{"formula": "Mg₃NiO₄", "sg": "R3̄m", "xc": "r2SCAN+U", "remark": "the magnetic order is undecided", "magnetization M [Bohr magnetons per atom]": 0.25}
{"formula": "Cu₂BeSiSe₄", "sg": "I4̄2m", "case": "aluminum dopant on a beryllium site (Al_Be)", "xc": "r2SCAN with HSE06 band edges", "(0/+) level relative to the valence band maximum [eV]": 1.65, "(0/+) level's depth below the conduction band minimum [eV]": 0.05}
{"formula": "delafossite LuAgO2", "sg": "R-3m", "xc": "r²SCAN", "me* [mₑ]": 0.55}
{"formula": "I4̄2d SiO₂(110) with an I4/mmm WSi₂(001) overlayer", "xc": "r2SCAN+rVV10", "shortest nearest-neighbour distance across the interface [Å]": 1.65}
{"formula": "Cmc2₁ Si₂N₂O(110) grown on I4/mmm Ba₄Sb₂O(101)", "xc": "r2SCAN+rVV10 with HSE06 band edges", "VBM of Si₂N₂O relative to Ba₄Sb₂O [eV]": -3.01, "CBM of Si₂N₂O relative to Ba₄Sb₂O [eV]": 2.69}
{"formula": "3R-CaSi2", "sg": "R-3m", "case": "dilute B solute on Si's site", "xc": "r²SCAN", "ΔH_sol at saturation [eV]": 1.39, "volume difference relative to the pure host [Å³ per solute atom]": -12.0, "vacancy–solute binding energy at the most strongly binding neighbor site [eV]": -0.05}
{"formula": "rock-salt AlN", "case": "aluminum vacancy defect (v_Al), at the chemical potential limit most favorable to the defect", "xc": "r2SCAN with HSE06 band edges", "remark": "further charges may be stable", "defect formation energy ΔHD,q (q = -2, EF = EV) [eV]": 8.32, "defect formation energy ΔHD,q (q = -3, EF = EV) [eV]": 9.45}
{"formula": "Na2PtSe2", "sg": "Cmc21", "case": "+2.4% uniaxial strain along [010]", "xc": "PBEsol", "remark": "without LO-TO splitting", "highest Γ-point phonon frequency [cm⁻¹]": 227}
{"formula": "protoenstatite (MgSiO₃)", "case": "600 K", "xc": "r²SCAN", "frequency ω at which the normalized cumulative κL of 100 nm grains reaches 50% [cm⁻¹]": 137, "frequency ω at which the normalized cumulative κL of 100 nm grains reaches 90% [cm⁻¹]": 504}
{"formula": "LiMnVO₄", "sg": "Cmcm", "case": "300 K", "xc": "r2SCAN+U", "cubic anharmonic force as a percentage of the harmonic force at classical thermal displacements": 16, "percentage share of four-phonon interactions in the scattering of heat-conducting phonons": 6, "tunnelling contribution as a percentage of thermal conductivity": 7}
{"formula": "Ti₂FeNi₉", "sg": "P4/mmm", "xc": "r²SCAN", "electronic DOS at the Fermi energy [per eV per atom]": 0.35}
{"formula": "AsSe", "sg": "Pmma", "xc": "r2SCAN+rVV10", "As 4s orbital occupancy per atom": 1.8, "occupied As 4s band center relative to the Fermi level [eV]": -11.20, "As 4p orbital occupancy per atom": 3.0, "Se 4p orbital occupancy per atom": 4.3, "occupied Se 4p band center relative to the Fermi level [eV]": -3.50}
{"formula": "P4₂/mnm GeO₂(100) with a F4̄3m GaN(100) overlayer", "xc": "r2SCAN+rVV10", "W_sep [J/m^2]": 3.12, "shortest nearest-neighbour distance across the interface [Å]": 1.81, "interface dipole (ID) [eV]": 0.86}
{"formula": "VPtSe₃Te", "sg": "Cm", "case": "(100) in-plane biaxial strain of +2%", "xc": "HSE06+D3(BJ)", "magnetization M [Bohr magnetons per atom]": 0.17}
{"formula": "Fe₂Ru₂Ir₅", "sg": "C2/m", "xc": "r2SCAN+SOC", "μ_orb of Fe (spins ∥ b) [Bohr magnetons]": 0.085}
{"formula": "CaYAuZn", "sg": "F-43m", "xc": "r²SCAN", "ε2^inter(3 eV)": 10, "ε2^inter(5 eV)": 5.9}